- Pd2Se3 (#60): r2SCAN+rVV10 energy of formation -0.30 eV/atom
- ZnRbP (#194): DFT (r2SCAN) energy of formation -0.55 eV/atom
- LaSbS (P4/nmm): r2SCAN+rVV10 energy of formation -1.85 eV/atom
- Ti6CsO6N3 (#162): DFT (r2SCAN) energy of formation -2.65 eV/atom
- Mn3Ca2O8 (#12): DFT (r2SCAN) energy of formation -2.52 eV/atom
- Ga3Mg2 (#166): hybrid DFT (HSE06) energy of formation -0.07 eV/atom
- Zn3STe2 (#164): DFT-PBEsol energy of formation -0.24 eV/atom
- Bi3ZnPd12 (#123): DFT (r2SCAN) energy of formation -0.27 eV/atom
- In3AuPd4Ba2 (#115): DFT (r2SCAN) energy of formation -0.64 eV/atom
- hexagonal Cu5Yb: DFT (r2SCAN) energy of formation -0.17 eV/atom
- tricalcium dibismuthide (#164): r2SCAN+rVV10 energy of formation -1.03 eV/atom; vs experiment: formation enthalpy = -448 kJ/mol (La2O3 type (D5_2), 298 K)
- ZnS2O6F2 (#147): r2SCAN+rVV10 energy of formation -1.69 eV/atom
- PtSnO6C (#87): r2SCAN+rVV10 energy of formation -1.25 eV/atom
- MgSbF5 (Immm): PET-MAD-S 1.6 (machine-learned potential) energy of formation -2.92 eV/atom
- IrCo2 (#187): DFT (r2SCAN) (remark: not the ground state; doubtful) energy of formation 0.03 eV/atom
- Ba3GeAs4 (#62): r2SCAN+rVV10 energy of formation -1.06 eV/atom